## monoclinic Mn6O7F5 in Cm
r²SCAN+U and HSE06 results
strongest infrared line: 642 cm-1
strongest infrared line's intensity: 4764 km/mol
total infrared intensity: 13026 km/mol
highest polar longitudinal frequency: 832 cm-1

## triclinic Nb2MoO8 in P1
r²SCAN results
strongest infrared line: 697 cm-1
strongest infrared line's intensity: 3946 km/mol
total infrared intensity: 22079 km/mol
highest polar longitudinal frequency: 994 cm-1

## NaCl-type barium monoselenide
r²SCAN+rVV10 and r²SCAN results
strongest infrared line: 111 cm-1
strongest infrared line's intensity: 376 km/mol
total infrared intensity: 376 km/mol
highest polar longitudinal frequency: 175 cm-1
lab value: zone-centre LO phonon 156 cm⁻¹

## tetragonal Rb4OBr2 in I4/mmm
r²SCAN+rVV10 and r²SCAN results
strongest infrared line: 238 cm-1
strongest infrared line's intensity: 672 km/mol
total infrared intensity: 1276 km/mol
highest polar longitudinal frequency: 302 cm-1

## Cs3CoCl5 in I4/mcm
r²SCAN+U+rVV10 and HSE06 results
strongest infrared line: 313 cm-1
strongest infrared line's intensity: 250 km/mol
total infrared intensity: 815 km/mol
highest polar longitudinal frequency: 332 cm-1

## rhombohedral silver(I) cyanide in R3m
r²SCAN+rVV10 and r²SCAN results
strongest infrared line: 2211 cm-1
strongest infrared line's intensity: 206 km/mol
total infrared intensity: 314 km/mol
highest polar longitudinal frequency: 2221 cm-1

## rhombohedral ZnWF6 in R-3
r²SCAN+U and HSE06 results
strongest infrared line: 506 cm-1
strongest infrared line's intensity: 1064 km/mol
total infrared intensity: 2340 km/mol
highest polar longitudinal frequency: 638 cm-1

## trigonal Ca2VO3 in P-3m1
r²SCAN+U and HSE06 results
strongest infrared line: 407 cm-1
strongest infrared line's intensity: 1364 km/mol
total infrared intensity: 3736 km/mol
highest polar longitudinal frequency: 594 cm-1

## Ni2W(CN)8 in I4/mcm
r²SCAN results
strongest infrared line: 2222 cm-1
strongest infrared line's intensity: 1456 km/mol
total infrared intensity: 2659 km/mol
highest polar longitudinal frequency: 2237 cm-1

## monoclinic Rb6Si2O7 in P2_1/c
r²SCAN results
strongest infrared line: 901 cm-1
strongest infrared line's intensity: 1293 km/mol
total infrared intensity: 6631 km/mol
highest polar longitudinal frequency: 969 cm-1

## hexagonal BaSrAs2 in P-62m
r²SCAN+rVV10 and r²SCAN results
strongest infrared line: 112 cm-1
strongest infrared line's intensity: 209 km/mol
total infrared intensity: 626 km/mol
highest polar longitudinal frequency: 183 cm-1

## rhombohedral Ba2BiTaO6 in R-3
r²SCAN results
strongest infrared line: 93 cm-1
strongest infrared line's intensity: 4399 km/mol
total infrared intensity: 16138 km/mol
highest polar longitudinal frequency: 641 cm-1

## monoclinic BaSb2B4O12 in C2/c
r²SCAN results
strongest infrared line: 1355 cm-1
strongest infrared line's intensity: 2560 km/mol
total infrared intensity: 16355 km/mol
highest polar longitudinal frequency: 1463 cm-1

## orthorhombic aluminium monoxycarbide in Pna2_1
r²SCAN results
strongest infrared line: 833 cm-1
strongest infrared line's intensity: 728 km/mol
total infrared intensity: 4452 km/mol
highest polar longitudinal frequency: 960 cm-1

## BaCo2F6 in P-31m
r²SCAN+U and HSE06 results
strongest infrared line: 345 cm-1
strongest infrared line's intensity: 1133 km/mol
total infrared intensity: 1926 km/mol
highest polar longitudinal frequency: 467 cm-1

## monoclinic Al(OH)2Br·2H2O in C2/c
r²SCAN+rVV10 and r²SCAN results
strongest infrared line: 3493 cm-1
strongest infrared line's intensity: 2642 km/mol
total infrared intensity: 10808 km/mol
highest polar longitudinal frequency: 3756 cm-1